Within PET-MAD-S 1.6 (machine-learned potential), Nb₃HfSi₈ (C222, #21) is found to have a volume of the unit cell of 356.3 Å³ and a number of formula units Z of 2.

full-Heusler MnCo₂Si was studied in r²SCAN, where its unit cell volume equals 173.9 Å³ and its number of atoms in the cell equals 16.

Within r²SCAN, ordered Ta₀.₅Nb₀.₅As₂ (Cm, #8) is found to have a volume of the conventional unit cell of 217.6 Å³ and a number of atoms in the cell of 12.

magnesium indium sulfide (MgIn₂S₄) (P4̄2m, #111) was studied in MS2, where its unit cell volume (7 atoms) equals 176.2 Å³.

Within r²SCAN, Y2Rh2Sb (Immm) is found to have a unit cell volume (10 atoms) of 211.1 Å³.

Within GGA-PBEsol, α-NaFeO2-type HfSrN₂ (R3̄m, #166) is found to have a cell volume (hexagonal axes, Z = 3) of 168.4 Å³.

CuIn2PSe2 (I-4m2) was studied in r²SCAN, where its unit cell volume (Z = 2) equals 299.8 Å³ and its volume per atom equals 24.98 Å³.

Within r2SCAN+rVV10, Ti₄SiC₂ (Cmcm, #63) is found to have a unit cell volume (Z = 4) of 353.6 Å³.